First-principles data

trigonal ordered Hf0.5Zr0.5Se1.5Te0.5 (P3m1) was studied in rVV10, where its frequency of the lowest Γ-point optical mode (negative values denote imaginary frequencies) equals 23.04 cm⁻¹.

orthorhombic Rb3S4Ta (Pnma) was studied in r2SCAN+rVV10, where its G-modulus equals 8.8 GPa, its Young's modulus of elasticity equals 23.1 GPa, its Poisson ratio equals 0.31, its mass per unit volume equals 3.73 g/cc, its hydrostatic bulk modulus equals 20.0 GPa and its universal anisotropy index (5G_V/GR + KV/KR − 6) equals 0.19.

Within r2SCAN+D3(BJ), tetragonal Nb3Te2 (I4/mmm) is found to have a frequency of the lowest Γ-point optical mode (negative values denote imaginary frequencies) of 50.28 cm⁻¹.

Within r2SCAN, monoclinic CdF6MgRb (C2/m) is found to have a Rb 4p electron count per atom (filled states) of 6.0, a normalized first moment of the occupied Rb 4p projected density of states about the VBM of -7.22 eV, a Cd 4d electron count per atom (filled states) of 9.9, a normalized first moment of the occupied Cd 4d projected density of states about the VBM of -4.82 eV, a F 2p electron count per atom (filled states) of 5.7 and a normalized first moment of the occupied F 2p projected density of states about the VBM of -1.98 eV.

Within r2SCAN, NaPdPu2S4 (Cmcm) is found to have a DOS at the Fermi level (SOC included) of 0.75 per eV per atom.

Within r2SCAN+U, triclinic F6MnV (P-1) is found to have a T_Curie of 61 K, a MFA critical temperature Tc of 89 K, an asymptotic Curie temperature of 27 K, a bandwidth of the spin-wave dispersion of 60 meV, a magnon stiffness of 33 meV Å² and an exchange stiffness constant of 0.74 pJ/m.

Within optB86b-vdW, rhombohedral Li5MgNaTe4 (R3m) is found to have a cell volume per atom of 25.5 A^3/atom.

Within r2SCAN with HSE06 band edges, the point defect F_{O} in ferroelectric LN (R3c) (remark: further charges may be stable) is found to have a donor level (0/+1) above Ev of 4.29 eV.

N-type carriers in orthorhombic BLiS3Sr (Pnma) was studied in r2SCAN with spin–orbit coupling, where its thermopower S with 1e+18 carriers/cm³ at 300 K equals -510 μV K⁻¹, its thermopower S with 1e+19 carriers/cm³ at 300 K equals -315 μV K⁻¹, its thermopower S with 1e+20 carriers/cm³ at 300 K equals -140 μV K⁻¹ and its thermopower S with 1e+21 carriers/cm³ at 300 K equals -50 μV K⁻¹.

Within r2SCAN, YIn(BO3)2 (R-3) (at 600 K) is found to have a phonon frequency at which cumulative κ_lat reaches 50% of the total of 80 cm⁻¹ and a phonon frequency at which cumulative κ_lat reaches 90% of the total of 193 cm⁻¹.

monoclinic GaGdGe2O7 (P21/c) was studied in r2SCAN shifted to the HSE06 gap, where its index of refraction at 40° to the a-axis for a wavelength of 589 nm equals 1.84, its principal refractive index at 589 nm (axis inclined 12° to c) equals 1.86 and its refractive index for 589 nm light polarised parallel to the b-axis equals 1.90.

Within HSE06, tetragonal CoNpO6Rb2 (I4/mmm) is found to have a calculated bandgap energy of 2.14 eV.

Within r2SCAN, cubic LiLuPdSi (F-43m) is found to have a Lu 5d electron count per atom (filled states) of 2.4, a normalized first moment of the occupied Lu 5d projected density of states about the VBM of -2.80 eV, a Lu 4f electron count per atom (filled states) of 14, a normalized first moment of the occupied Lu 4f projected density of states about the VBM of -4.86 eV, a Pd 4d electron count per atom (filled states) of 9.2 and a normalized first moment of the occupied Pd 4d projected density of states about the VBM of -3.96 eV.

Within r2SCAN, tetragonal ordered Mg0.5Cd0.5SiAs2 (I-4) is found to have a root mean square atomic displacement (As, ∥ c, 298 K) of 0.100 Å and a u_rms,⊥c(As, 298 K) of 0.092 Å.

orthorhombic Hf2MgN (Cmcm) was studied in PBEsol, where its θD from elastic constants equals 339.9 K.

Within r2SCAN+rVV10, C8H13CuN5O7 (P-1) is found to have a N 2p electron count per atom (filled states) of 3.5, a normalized first moment of the occupied N 2p projected density of states about the VBM of -5.00 eV, a H 1s electron count per atom (filled states) of 0.5 and a normalized first moment of the occupied H 1s projected density of states about the VBM of -6.61 eV.

Within r2SCAN, Ba3Al2WO9 (P-3m1) is found to have a heat of formation of -3.05 eV per atom.

Within r2SCAN, HfZrC2 (R-3m) is found to have an average net Bader charge per Hf atom of 2.06 e, an average net Bader charge per Zr atom of 2.01 e and an average net Bader charge per C atom of -2.03 e.

orthorhombic SBT (Aea2) was studied in r2SCAN shifted to the HSE06 gap, where its a-axis refractive index at 589 nm equals 2.23, its refractive index for 589 nm light polarised parallel to the b-axis equals 2.23 and its refractive index for 589 nm light polarised parallel to the c-axis equals 2.25. In the lab, SrBi2Ta2O9 (Cmc21) shows a refractive index of 2.25 (film, at 1064 nm).

Within r2SCAN, rhombohedral ordered In0.25Al0.75P0.25Sb0.75 (R3m) is found to have a frequency of the lowest Γ-point optical mode (negative values denote imaginary frequencies) of 60.69 cm⁻¹.

triclinic MoV2W4 (P1) was studied in r2SCAN, where its bulk modulus B equals 278 GPa.

The point defect F_{Se} in tetragonal ordered Mg0.4Zn0.6Se0.2S0.8 (I-4m2) was studied in r2SCAN with HSE06 band edges, where its emission FWHM at 300 K for hole capture in charge state 0 equals 0.60 eV.

Within SevenNet-l3i5 (machine-learned potential), tetragonal HgSeSn2Te2 (I4/mmm) (remark: without LO-TO splitting) is found to have a highest Γ-point phonon frequency of 161 cm⁻¹.

Au2GeTe3 (Imm2) was studied in r2SCAN+rVV10, where its 44 component of the elastic stiffness tensor in Voigt notation equals 25.2 GPa, its 55 component of the elastic stiffness tensor in Voigt notation equals 22.1 GPa and its 66 component of the elastic stiffness tensor in Voigt notation equals 11.1 GPa.